Computed values

According to r2SCAN, TiFeSi (Amm2) has an energy above hull of 0.0 meV/atom, a cohesive energy of 5.32 eV/atom, a states at Fermi level of 0.45 per eV per atom, an unenhanced Sommerfeld coefficient of 3.18 mJ/(mol K²) and a density of 5.53 g/cm³. When TiFeSi (ordered Fe2P-type superstructure, orthorhombic, Ima2) is measured, the density is 5.57 g/cm³ (directly measured density).